Formula; Symmetry; Case; Method; Remark; Result; observed
B4 zinc(II) oxide; -; chlorine-indium pair (ClO–InZn); r2SCAN; -; "ΔE relative to the closest pair (lowest found, q = +2, d = 3.23 Å) -0.39 eV; ΔE relative to the closest pair (lowest found, q = +2, d = 3.79 Å) -0.39 eV; ΔE relative to the closest pair (lowest found, q = +2, d = 4.57 Å) -0.38 eV"; -
tetragonal barium molybdate; -; +3% biaxial strain in (001), no Poisson relaxation; B3PW91; -; computed bandgap 6.0 eV; unstrained BaMoO4 (scheelite, I41/a): optical gap = 4.3 eV (powder, solid-state synthesis at 900 C, crystallite size 154 nm, UV-Vis absorption)
MgGeTe2; R-3m; germanium vacancy defect (VGe); HSE06; further charges may be stable; "(0/-) acceptor level above the valence band 0.00 eV; (0/-) acceptor level below the conduction band 0.63 eV; (-/2-) double acceptor level above the valence band 0.00 eV; (-/2-) double acceptor level below the conduction band 0.63 eV"; -
CrV12Si3; Pmmm; (001) slab, half a layer of V termination above V2Si; r2SCAN; -; work function 3.7 eV; -
Cr2Sr2OSe2F2; I4/mmm; -; r2SCAN; -; "avg. Bader charge (Sr) 1.63 e; avg. Bader charge (Cr) 1.25 e; avg. Bader charge (O) -1.39 e; avg. Bader charge (Se) -1.32 e; avg. Bader charge (F) -0.87 e"; -
cubic ZrB12 (110)/cubic HfO2 (110); -; -; r2SCAN+rVV10; this method failed a lab check: work of separation; work of separation per unit area 2.59 J m⁻²; -
glassy ZnO-SnO2-Ga2O3 (38.2 mol% SnO2 and 15.6 mol% Ga2O3, balance ZnO); -; -; r2SCAN; a learned potential made the glass; ε(0) 13.654; -
CrB-type tantalum monoboride; -; CB electrons; HSE06 + SOC; -; "maximum power factor per unit relaxation time (PF/τ) at room temperature 7.2 ×10¹⁰ W/(m K² s); maximum power factor per unit relaxation time (PF/τ) at 600 K 25 ×10¹⁰ W/(m K² s); maximum power factor per unit relaxation time (PF/τ) at 900 K 48 ×10¹⁰ W/(m K² s)"; -
ordered Hf1.5Ti0.5Sb; Immm; (001) slab, Hf termination above Sb; r2SCAN; -; work function 3.3 eV; -
Al2GaMgSr; Imm2; -; r2SCAN; -; resistivity × MFP, worst axis 41.0 ×10⁻¹⁶ Ω m²; -
RbBa2(N3)5; P2/c; (10-2) surface, ending in N over N and Ba, from the bulk band edges; HSE06; -; conduction band minimum below the vacuum level 1.2 eV; -
CeTl2Br5; Pnma; -; r2SCAN+U; -; "energy above the convex hull 0.0 meV/atom; crystallographic density Dx 5.93 g/cc"; -
Zr3NiCuAuAl3; P-6; -; r2SCAN; -; "nearest-neighbour bond length d(Cu–Al) 2.56 angstrom; nearest-neighbour bond length d(Ni–Al) 2.56 angstrom; nearest-neighbour bond length d(Au–Al) 2.60 angstrom; nearest-neighbour bond length d(Zr–Ni) 2.69 angstrom"; -
HfInNaF6; P312; -; DD-r2SCANH; -; computed minimum direct energy gap 7.104 eV; -
SnVO2; C2/m; -; r2SCAN+U; -; computed E_gap with SO coupling 0.00 eV; -
WSnCu6Se4S4; Imm2; biaxially strained by +1.6% in the (010) plane; PBEsol; -; minimum optical phonon frequency ω_min at the Γ point (imaginary modes negative) 48.70 1/cm; -